Calculated properties

[r²SCAN] Ni₅ScSi₂ (Immm, orthorhombic): real part ε_1 of the complex permittivity for 633 nm light = -7.8, imaginary part of the dielectric function at 633 nm = 20
[r²SCAN] La2Pt4AuSb3 (P-4m2): real part ε_1 of the complex permittivity for 633 nm light = 2.7, imaginary part of the dielectric function at 633 nm = 18
[r²SCAN] BaIn₂Ni (Cmcm, orthorhombic): real part ε_1 of the complex permittivity for 633 nm light = -1.2, imaginary part of the dielectric function at 633 nm = 11
[r²SCAN] ZrV2B2 (I4/mmm): real part ε_1 of the complex permittivity for 633 nm light = 6.7, imaginary part of the dielectric function at 633 nm = 21
[r²SCAN] IrMnY (Imma, orthorhombic): real part ε_1 of the complex permittivity for 633 nm light = -1.3, imaginary part of the dielectric function at 633 nm = 21
[r²SCAN] B₄MgRu₃ (Cmcm, orthorhombic): real part ε_1 of the complex permittivity for 633 nm light = 14, imaginary part of the dielectric function at 633 nm = 17
[r²SCAN] Si₃Yb (I4/mmm, tetragonal): real part ε_1 of the complex permittivity for 633 nm light = -2.6, imaginary part of the dielectric function at 633 nm = 33
[r2SCAN+rVV10] BCaRh (P4/nmm, tetragonal): real part ε_1 of the complex permittivity for 633 nm light = -1.9, imaginary part of the dielectric function at 633 nm = 11
[r²SCAN] NbTiZr₂ (Fm-3m, cubic): real part ε_1 of the complex permittivity for 633 nm light = -2.0, imaginary part of the dielectric function at 633 nm = 13
[r²SCAN] Ca₆Ga₂N (Fm-3m, cubic): real part ε_1 of the complex permittivity for 633 nm light = 4.3, imaginary part of the dielectric function at 633 nm = 15
[r²SCAN] AuCuY (P-6m2, hexagonal): real part ε_1 of the complex permittivity for 633 nm light = -12, imaginary part of the dielectric function at 633 nm = 9.0
[r²SCAN] Ca₂Pd₃Si₅ (Ibam, orthorhombic): real part ε_1 of the complex permittivity for 633 nm light = -4.4, imaginary part of the dielectric function at 633 nm = 14